rubidium tellurite (space group P321) was studied in HSE06, where its cell volume (12 atoms) equals 283.5 Å³ and its volume per atom equals 23.62 Å³.
Within r2SCAN+U, CoCrRuO$_{6}$ (space group P4$_{2}$nm) is found to have a cell volume (Z = 2) of 171.7 Å³ and a volume per atom of 9.540 Å³.
Within PET-MAD-S 1.6 (machine-learned potential), Hg3ZnCdSeTe4 (space group Cm) is found to have a cell volume of 654.0 Å³ and a number of formula units Z of 2.
Within WC, pyrite-type SiN$_{2}$ is found to have a cell volume (12 atoms) of 88.16 Å³.
Within r2SCAN+U, ZnW$_{2}$O$_{6}$ (space group Pmn2$_{1}$) is found to have a cell volume of 208.8 Å³ and a number of atoms in the cell of 18.
Zr$_{3}$Te (space group P4/mmm) was studied in r2SCAN, where its cell volume equals 90.16 Å³ and its number of atoms in the cell equals 4.
Within r2SCAN+rVV10, BaSn$_{2}$Sb$_{2}$ (space group I4/mmm) is found to have a cell volume (Z = 2) of 327.9 Å³.
Within PBEsol, GaTaN2O (space group C2/m) is found to have a cell volume (Z = 4) of 239.8 Å³.
Within PBEsol, NbVN$_{2}$ (space group Imm2) is found to have a cell volume (Z = 2) of 76.62 Å³.
Cs$_{2}$Rb$_{2}$OBr$_{2}$ (space group I4/mmm) was studied in r2SCAN, where its cell volume (14 atoms) equals 548.7 Å³.
Within MS2, L21 ScPd$_{2}$Ga is found to have a cell volume (16 atoms) of 252.3 Å³.
Within r2SCAN, beryllium dihydride (space group I$\bar{4}$2d) is found to have a cell volume of 96.96 Å³ and a number of atoms in the cell of 12.
RbAgZrTe$_{3}$ (space group P2$_{1}$/m) was studied in r2SCAN+rVV10, where its cell volume (Z = 2) equals 385.1 Å³.
Nb4SSe6Te (space group Cm) was studied in r2SCAN+D3(BJ), where its cell volume (24 atoms) equals 542.2 Å³.
MgAlGaSnAs$_{4}$ (space group I$\bar{4}$) was studied in N12, where its cell volume equals 394.1 Å³, its number of formula units Z equals 2 and its volume per atom equals 24.63 Å³.
Within LDA, InGaS2 (space group P-6m2) is found to have a cell volume of 183.1 Å³ and a number of formula units Z of 2.